Simulation summary

| Compound | Space group | Method | Result |
|---|---|---|---|
| Tl2Cu2NpS4 | #12 | r²SCAN shifted to the HSE06 gap | long-wavelength limit of the optical refractive index n_∞ 2.85; electronic dielectric constant 8.11; n at 589 nm 3.60; Δn (long-wavelength limit) 0.244; birefringence at 589 nm 0.829; lowest photon energy with direct absorption coefficient α_dir ≥ 1 μm⁻¹ 1.86 eV |
| (HBr)2(Se2Br2) | #1 | r²SCAN+rVV10 shifted to the HSE06 gap | long-wavelength limit of the optical refractive index n_∞ 2.23; electronic dielectric constant 4.98; n at 589 nm 2.77; Δn (long-wavelength limit) 0.458; birefringence at 589 nm 1.254; lowest photon energy with direct absorption coefficient α_dir ≥ 1 μm⁻¹ 2.21 eV |
| Li2SrThCl8 | #10 | r²SCAN+rVV10 shifted to the HSE06 gap | long-wavelength limit of the optical refractive index n_∞ 1.71; electronic dielectric constant 2.93; n at 589 nm 1.74; Δn (long-wavelength limit) 0.044; birefringence at 589 nm 0.048; ν_d 41 |
| Na2Sr2MoO6 | #12 | r²SCAN shifted to the HSE06 gap | long-wavelength limit of the optical refractive index n_∞ 1.91; electronic dielectric constant 3.63; n at 589 nm 1.97; Δn (long-wavelength limit) 0.109; birefringence at 589 nm 0.122; ν_d 18 |
| Li6AtBr5 | #12 | r²SCAN shifted to the HSE06 gap+SOC | long-wavelength limit of the optical refractive index n_∞ 1.89; electronic dielectric constant 3.57; n at 589 nm 1.93; Δn (long-wavelength limit) 0.002; birefringence at 589 nm 0.002; ν_d 29 |
| C13H24ClNO | #2 | r²SCAN+rVV10 shifted to the HSE06 gap | long-wavelength limit of the optical refractive index n_∞ 1.65; electronic dielectric constant 2.74; n at 589 nm 1.68; Δn (long-wavelength limit) 0.135; birefringence at 589 nm 0.151; ν_d 39 |
| CsNaPbS2 | #12 | r²SCAN+rVV10 shifted to the HSE06 gap | long-wavelength limit of the optical refractive index n_∞ 2.18; electronic dielectric constant 4.77; n at 589 nm 2.36; Δn (long-wavelength limit) 0.134; birefringence at 589 nm 0.218; lowest photon energy with direct absorption coefficient α_dir ≥ 1 μm⁻¹ 2.68 eV |
| ZnInGaTe4 | I-4 | r²SCAN shifted to the HSE06 gap+SOC | long-wavelength limit of the optical refractive index n_∞ 2.98; electronic dielectric constant 8.89; n at 589 nm 3.59; Δn (long-wavelength limit) 0.063; birefringence at 589 nm 0.130; lowest photon energy with direct absorption coefficient α_dir ≥ 1 μm⁻¹ 1.70 eV |
| TlCeS2 | #166 | r²SCAN+rVV10 shifted to the HSE06 gap | long-wavelength limit of the optical refractive index n_∞ 2.29; electronic dielectric constant 5.25; n at 589 nm 2.37; Δn (long-wavelength limit) 0.007; birefringence at 589 nm 0.012; lowest photon energy with direct absorption coefficient α_dir ≥ 1 μm⁻¹ 3.21 eV |
| Na3Al2As3 | #63 | r²SCAN shifted to the HSE06 gap | long-wavelength limit of the optical refractive index n_∞ 2.72; electronic dielectric constant 7.40; n at 589 nm 3.12; Δn (long-wavelength limit) 0.231; birefringence at 589 nm 0.368; lowest photon energy with direct absorption coefficient α_dir ≥ 1 μm⁻¹ 2.26 eV |
| Bi2Fe4O9 | #55 | r²SCAN+U shifted to the HSE06 gap | long-wavelength limit of the optical refractive index n_∞ 2.18; electronic dielectric constant 4.75; n at 589 nm 2.27; Δn (long-wavelength limit) 0.050; birefringence at 589 nm 0.057; ν_d 17 |
| AgScW2O8 | C2/c | r²SCAN shifted to the HSE06 gap | long-wavelength limit of the optical refractive index n_∞ 2.25; electronic dielectric constant 5.04; n at 589 nm 2.33; Δn (long-wavelength limit) 0.155; birefringence at 589 nm 0.183; ν_d 18 |
| β-MnB4O7 | - | r²SCAN+U shifted to the HSE06 gap | long-wavelength limit of the optical refractive index n_∞ 1.72; electronic dielectric constant 2.97; n at 589 nm 1.73; Δn (long-wavelength limit) 0.028; birefringence at 589 nm 0.029; ν_d 93 |
| CsRbPtTe2 | #44 | r²SCAN+rVV10 shifted to the HSE06 gap | long-wavelength limit of the optical refractive index n_∞ 2.51; electronic dielectric constant 6.32; n at 589 nm 2.87; Δn (long-wavelength limit) 0.738; birefringence at 589 nm 1.172; lowest photon energy with direct absorption coefficient α_dir ≥ 1 μm⁻¹ 2.41 eV |
| C14H8Br2S2 | #15 | r²SCAN+rVV10 shifted to the HSE06 gap | long-wavelength limit of the optical refractive index n_∞ 1.96; electronic dielectric constant 3.83; n at 589 nm 2.02; Δn (long-wavelength limit) 0.372; birefringence at 589 nm 0.427; ν_d 19 |
| Rb2TeO3 | #147 | r²SCAN shifted to the HSE06 gap | long-wavelength limit of the optical refractive index n_∞ 1.70; electronic dielectric constant 2.90; n at 589 nm 1.74; Δn (long-wavelength limit) 0.087; birefringence at 589 nm 0.098; ν_d 30 |